DFT results

Task: estimate the r2SCAN+rVV10 result for orthorhombic Cs₅Rb₃Ca₄Cl₁₆ (Pmc2₁).
Answer: density 2.89 g/cm³, energy above competing phases 34 meV/atom and cohesive energy 3.84 eV/atom

Task: estimate the r2SCAN result for Ta₂CoC MAX phase (nonmagnetic calculation).
Answer: density 13.75 g/cm³, cohesive energy 7.31 eV/atom and states at Fermi level 0.678 per eV per atom

Task: estimate the r2SCAN+rVV10 result for hexagonal LiGaI₃ (P6₃/mcm).
Answer: density 4.34 g/cm³, energy above competing phases 41 meV/atom and cohesive energy 2.64 eV/atom

Q: What does r2SCAN+rVV10 give for hexagonal ordered K₀.₅Na₀.₅S (P6₃/mmc)?
A: The density is 2.01 g/cm³, the energy above competing phases is 26 meV/atom and the cohesive energy is 3.11 eV/atom.

Q: What does r2SCAN give for orthorhombic NaNiCl₄ (Fdd2)?
A: The density is 2.75 g/cm³, the energy above competing phases is 144 meV/atom and the cohesive energy is 2.93 eV/atom.

Q: What does r2SCAN+U give for LiCo2AlO4 (Pc)?
A: The density is 4.09 g/cm³ and the energy above competing phases is 20 meV/atom.

Task: estimate the r2SCAN result for cubic TcO₃ (Pm3̄m).
Answer: density 4.66 g/cm³, energy above competing phases 14 meV/atom, cohesive energy 5.14 eV/atom and states at Fermi level 0.24 per eV per atom

Q: What does r2SCAN give for rhombohedral La₆UO₁₂ (R3̄)?
A: The density is 6.62 g/cm³, the energy above competing phases is -54 meV/atom and the cohesive energy is 7.06 eV/atom.

Q: What does r2SCAN give for orthorhombic LiPbVO₄ (Fdd2)?
A: The density is 5.82 g/cm³, the energy above competing phases is 82 meV/atom and the cohesive energy is 5.09 eV/atom.

Q: What does r2SCAN+rVV10 give for orthorhombic CdTlSb (Pnma)?
A: The density is 8.46 g/cm³, the energy above competing phases is -17 meV/atom, the cohesive energy is 2.27 eV/atom and the states at Fermi level is 0.01 per eV per atom.

Q: What does PBE give for rhombohedral CaAg₂Sn₂Te₄ (R3̄m)?
A: The density is 6.07 g/cm³, the energy above competing phases is 26 meV/atom and the cohesive energy is 3.04 eV/atom.

Q: What does r2SCAN give for triclinic RbLi₄NbO₅ (P1̄)?
A: The density is 3.89 g/cm³ and the cohesive energy is 4.93 eV/atom.

Task: estimate the r2SCAN+D4 result for trigonal Ga₂HfTe₄ (P3m1).
Answer: density 6.26 g/cm³ and energy above competing phases 7 meV/atom

Q: What does r2SCAN+rVV10 give for orthorhombic RbNi₂P₂ (Cmcm)?
A: The density is 4.50 g/cm³, the energy above competing phases is -50 meV/atom, the cohesive energy is 4.14 eV/atom and the states at Fermi level is 0.27 per eV per atom.

Task: estimate the r2SCAN result for Nb (-3% axial strain in the [110] direction).
Answer: density 8.585 g/cm³, mean distance to the nearest neighbour 2.808 Å, shortest distance from Nb to its first shell of neighbours 2.808 Å, longest distance from Nb to its first shell of neighbours 2.910 Å and mean transverse strain 1.469 %
Experiment gives unstrained Nb (bc cubic, Im-3m) a density of 8.57 g/cm³ (293 K).

Q: What does r2SCAN give for rhombohedral Pb₂CdWO₆ (R3)?
A: The density is 9.45 g/cm³, the energy above competing phases is 11 meV/atom and the cohesive energy is 4.91 eV/atom.

Q: What does r2SCAN+rVV10 give for double perovskite Cs₂NaYBr₆?
A: The density is 4.04 g/cm³, the energy above competing phases is -15 meV/atom and the cohesive energy is 3.70 eV/atom.
Experimentally, Cs2NaYBr6 (Fm-3m) has a density of 3.9 g/cm³ (Ce-doped).

Q: What does r2SCAN give for BaNiGe (Pnma)?
A: The density is 5.66 g/cm³, the energy above competing phases is 52 meV/atom, the cohesive energy is 4.02 eV/atom and the states at Fermi level is 0.45 per eV per atom.

Q: What does r2SCAN+rVV10 give for HgCr2O4 (Fd-3m)?
A: The density is 7.54 g/cm³, the energy above competing phases is 40 meV/atom and the cohesive energy is 4.69 eV/atom.
In the lab, it shows a density of 7540 kg/m³, or 7.54 g/cm³ (cubic F).

Q: What does r2SCAN+rVV10 give for orthorhombic Rb₂O₂ (Immm)?
A: The density is 3.92 g/cm³, the energy above competing phases is -96 meV/atom and the cohesive energy is 3.02 eV/atom.
When it is measured, the density is 3.8 g/cm³.

Task: estimate the r2SCAN+rVV10 result for rhombohedral ordered CoI₀.₇₅Br₂.₂₅ (R3̄).
Answer: density 5.33 g/cm³, energy above competing phases 77 meV/atom and cohesive energy 2.74 eV/atom

Q: What does r2SCAN give for orthorhombic CaOs₂B₂ (Fddd)?
A: The density is 9.99 g/cm³, the energy above competing phases is 50 meV/atom, the cohesive energy is 6.44 eV/atom and the states at Fermi level is 0.53 per eV per atom.

Q: What does r2SCAN+rVV10 give for orthorhombic KSr₂YSe₄ (Cmmm)?
A: The density is 4.36 g/cm³, the energy above competing phases is 8 meV/atom and the cohesive energy is 4.71 eV/atom.

Task: estimate the PBE result for orthorhombic BaGe (Cmcm).
Answer: density 5.20 g/cm³, energy above competing phases -34 meV/atom, cohesive energy 3.42 eV/atom and states at Fermi level 0.31 per eV per atom